Simulation summary

ClCs3Pd (space group R3c) was studied in r²SCAN+rVV10, where its net moment per formula unit equals 0.00 μB. Fe6Mn6O32Zn11 (space group C2/m) was studied in r²SCAN+U (remark: the magnetic order is undecided), where its total spin moment per formula unit equals 10.00 μB. Within r²SCAN+rVV10, C4CoSc3 (space group Immm) is found to have a magnetic moment of 0.00 μB/formula unit. CuGa2In2PSb2Te2 (space group I-4m2) was studied in r²SCAN+rVV10, where its total spin moment equals 0.00 μB per formula unit. Within r²SCAN+rVV10, Br8Mg2Sb4Si (space group P3m1) is found to have a net magnetisation per formula unit of 0.00 Bohr magnetons. Within PBE+U, Sr2Fe2Zn5F18 (space group P-1) (remark: another spin order may be lower) is found to have a net magnetic moment of 7.99 μB per formula unit. tetragonal AgTe2Tm was studied in MGGAC (remark: other calculations of this phase find no net moment), where its magnetic moment per formula unit equals 1.97 μB. O3Sc2 (space group Pbcn) was studied in HSE06 hybrid DFT, where its total spin moment equals 0.00 μB per formula unit. Within HSE06 hybrid DFT, Mn3Co4Si (space group I4/mmm) is found to have a magnetic moment per formula unit of 17.17 μB. Cr2O9SrTa2 (space group Aea2) was studied in PBE+U (remark: another spin order may be lower), where its magnetic moment equals 6.01 μB/formula unit. C2CaNNa (space group Pm) was studied in r2SCAN meta-GGA, where its total spin moment equals 0.00 μB/formula unit. Fe5Ir3 (space group Cmmm) was studied in r2SCAN meta-GGA, where its net moment equals 18.5 μB/formula unit. Br6Fr2Np (space group Fm-3m) was studied in r²SCAN+U, where its magnetic moment equals 0.00 μB per formula unit. LiMnS2 (space group C2/m) was studied in r2SCAN meta-GGA (remark: not the ground state), where its total magnetic moment equals 0.00 μB per formula unit. Co2Ti5V (space group P4/mmm) was studied in r2SCAN meta-GGA, where its magnetic moment per formula unit equals 5.01 μB. Cl6NiTi (space group P-31m) was studied in HLE16 (remark: another spin order may be lower), where its net magnetisation per formula unit equals 2.0 Bohr magnetons. BaPd (space group Cmcm) was studied in r²SCAN+rVV10, where its net magnetisation per formula unit equals 0.00 Bohr magnetons. Within r²SCAN+rVV10, SbSnTe3 (space group P2_1/m) is found to have a magnetic moment of 0.00 μB per formula unit. rock-salt ZrN (space group Fm-3m) was studied in r2SCAN meta-GGA, where its magnetic moment per formula unit equals 0.00 μB. Within r²SCAN+rVV10, AmBr6Fr (space group R-3m) is found to have a magnetic moment per formula unit of 0.00 μB. Na4O10Sr4TiZr (space group P4) was studied in r2SCAN meta-GGA, where its total spin moment equals 0.00 μB per formula unit. GeI3Li (space group Cm) was studied in r2SCAN meta-GGA, where its magnetic moment per formula unit equals 0.00 μB. Ir2NaSi2 (space group I4/mmm) was studied in r2SCAN meta-GGA, where its net magnetic moment equals 0.00 μB/formula unit. La3O4 (space group P-3m1) was studied in r2SCAN meta-GGA, where its net magnetisation per formula unit equals 0.00 Bohr magnetons. Within r2SCAN meta-GGA, K2O3Si (space group Cmcm) is found to have a total magnetic moment of 0.00 μB/formula unit. FeO6PbSnTa (space group F-43m) was studied in GGA-PBEsol (remark: not the ground state), where its magnetic moment per formula unit equals 4.93 μB. Within r2SCAN meta-GGA, Co3Mn4Ni3Si2 (space group P-6m2) is found to have a net magnetisation per formula unit of 21.03 Bohr magnetons. CdI2-type CoTe2 was studied in GGA-PBEsol, where its net magnetic moment equals 0.00 μB/formula unit. CNaO3Tl (space group C2/m) was studied in r²SCAN+rVV10, where its magnetic moment equals 0.00 μB per formula unit. Within r2SCAN meta-GGA, Ni3O11Pb3 (space group Pn-3) is found to have a net magnetic moment of 0.00 μB per formula unit. AgCl4V (space group Fdd2) was studied in r²SCAN+rVV10, where its total magnetic moment equals 0.00 μB/formula unit. Ca4N3 (space group I-43d) was studied in r2SCAN meta-GGA, where its total spin moment equals 0.94 μB/formula unit.